DFT results

With AM05, we obtain for Ag2Sb2SeS5 (Cm) a volume of the conventional unit cell of 497.0 Å³ and a number of atoms in the cell of 20. Calculations on In (Im-3m) with DFT-HSE06 yield a volume of the conventional unit cell of 54.10 Å³ and a number of atoms in the cell of 2. With SCAN, we obtain for alpha-BiTaO4 a volume of the conventional unit cell (Z = 4) of 330.5 Å³. With PBE+D3(BJ), we obtain for monoclinic As2Te3 a volume of the conventional unit cell (20 atoms) of 544.0 Å³. Calculations on Hf3Nb4N7 (C2/m) with vdW-DF-C09 yield a volume of the conventional unit cell (Z = 2) of 310.3 Å³. Calculations on Tl2AgCdBr5 (Cmc2_1) with r2SCAN+rVV10 yield a volume of the conventional unit cell of 1072 Å³, a number of formula units Z of 4 and a volume per atom of 29.78 Å³. With DFT-r2SCAN, we obtain for Rb3Cd2Br2F5 (I4/mmm) a volume of the conventional unit cell of 521.5 Å³ and a number of formula units Z of 2. With DFT-r2SCAN, we obtain for ScFeSi2 (Pbam) a volume of the conventional unit cell (48 atoms) of 681.6 Å³. With MACE-MPA-0 (machine-learned potential), we obtain for NaLuO2 (R-3m) a volume of the conventional unit cell (hexagonal axes) of 159.7 Å³, a number of atoms in the cell of 12 and a volume per atom of 13.31 Å³. Calculations on ThZn3 (P63/mmc) with DFT-r2SCAN yield a volume of the conventional unit cell of 159.0 Å³ and a number of formula units Z of 2. Calculations on Pb3S2BrCl (Cm) with DFT (LDA) yield a volume of the conventional unit cell (14 atoms) of 404.3 Å³. Calculations on Ti3Si3N8 (Pm) with DFT-PBE yield a volume of the conventional unit cell of 172.6 Å³ and a number of formula units Z of 1. Calculations on Au2SbTe (Amm2) with DFT-HSE06 yield a volume of the conventional unit cell (8 atoms) of 197.9 Å³ and a volume per atom of 24.73 Å³. With r2SCAN+rVV10, we obtain for Sc3SbTe2 (Cmcm) a volume of the conventional unit cell of 612.7 Å³, a number of atoms in the cell of 24 and a volume per atom of 25.53 Å³. Calculations on La15In4Sn (P4/mmm) with DFT-r2SCAN yield a volume of the conventional unit cell of 653.0 Å³, a number of formula units Z of 1 and a volume per atom of 32.65 Å³. With PET-OMat-S (machine-learned potential), we obtain for BaMoF6 (R-3) a volume of the conventional unit cell (hexagonal axes, 24 atoms) of 584.3 Å³.